Simulation summary

| Formula | Symmetry | Case | Method | ΔBE [eV] | Initial-state contribution to the binding energy shift [eV] | Screening contribution to ΔEB [eV] |
|---|---|---|---|---|---|---|
| PdF₃ | R3̄c | XPS F 1s signal, reference: LiF, in space group 225 | r2SCAN | 0.87 | 3.89 | -3.03 |